Simulation summary

| Formula | Symmetry | Method | Unit cell volume (Z = 2) [Å³] |
|---|---|---|---|
| monoclinic Ga7Sn3 | #12 | BEEF-vdW | 455.3 |